Calculated properties

Q: What does SevenNet-0 (machine-learned potential) give for Hf2NiAu (P4mm)?
A: The lowest ω_opt(Γ) (< 0 if imaginary) is 69.60 cm-1.

Q: What does PET-MAD-S 1.6 (machine-learned potential) give for V5Pt (C2/m) (on the lattice of Ta5Pt)?
A: The lowest ω_opt(Γ) (< 0 if imaginary) is -25.91 cm-1.

Task: estimate the r2SCAN meta-GGA result for NiAs-type SnPt (P63/mmc) (+0.75% biaxial strain in the (0001) plane).
Answer: lowest ω_opt(Γ) (< 0 if imaginary) 69.91 cm-1

Task: estimate the rVV10 result for C10H10Cl4N2Pt (C2/m).
Answer: lowest ω_opt(Γ) (< 0 if imaginary) 40.87 cm-1

Q: What does PET-OMat-S (machine-learned potential) give for Mg2LaZn2 (I4/mmm)?
A: The lowest ω_opt(Γ) (< 0 if imaginary) is 88.93 cm-1.

Task: estimate the GGA-PBEsol result for RuPtW2 (Amm2).
Answer: lowest ω_opt(Γ) (< 0 if imaginary) 67.58 cm-1, electron-phonon coupling constant λ 0.669 and 300 K electron mean free path 2.881 nm

Task: estimate the GGA-PBEsol result for Nb2Ta2CN (P3m1).
Answer: lowest ω_opt(Γ) (< 0 if imaginary) 73.70 cm-1

Q: What does GGA-PBEsol give for NbMo2Pt (Ama2)?
A: The lowest ω_opt(Γ) (< 0 if imaginary) is 73.47 cm-1.

Task: estimate the GGA-PBEsol result for Al2MoTi3 (P-3m1).
Answer: lowest ω_opt(Γ) (< 0 if imaginary) 141.0 cm-1

Q: What does HSE06 hybrid DFT give for TaTiSb (I4/mmm) (+5.4% shear strain between [001] and [110])?
A: The lowest ω_opt(Γ) (< 0 if imaginary) is 96.91 cm-1.

Q: What does r2SCAN+D3(BJ) give for PoCl (C2/m) (+2.25% biaxial strain in the (001) plane, other dimensions held)?
A: The lowest ω_opt(Γ) (< 0 if imaginary) is 30.65 cm-1.

Task: estimate the r2SCAN meta-GGA result for Hg3ZnS3Te (Pmn21).
Answer: lowest ω_opt(Γ) (< 0 if imaginary) 17.32 cm-1

Task: estimate the r2SCAN meta-GGA result for KTlI2 (R3m) (+4.5% uniaxial strain along [11-20]).
Answer: lowest ω_opt(Γ) (< 0 if imaginary) 37.48 cm-1, mean high-frequency relative permittivity 3.639 and n∞ (orientational average) 1.908

Q: What does GGA-PBEsol give for TaNbCSn (P-3m1)?
A: The lowest ω_opt(Γ) (< 0 if imaginary) is 64.83 cm-1, the basal-plane resistivity due to electron-phonon scattering at 300 K is 11.97 μΩ-cm, the phonon-limited electrical resistivity ρc at 300 K is 27.27 μΩ-cm, the electron-phonon coupling constant λ is 0.408 and the 300 K electron mean free path is 7.916 nm.

Task: estimate the GGA-PBEsol result for Bi2O2Te (I4/mmm) (-0.8% biaxial strain in the (110) plane).
Answer: lowest ω_opt(Γ) (< 0 if imaginary) 54.09 cm-1

Q: What does r2SCAN meta-GGA give for AlInZnS4 (I-4) (+1.5% biaxial strain in the (100) plane)?
A: The lowest ω_opt(Γ) (< 0 if imaginary) is 90.48 cm-1, the mean high-frequency relative permittivity is 5.070 and the n∞ (orientational average) is 2.252.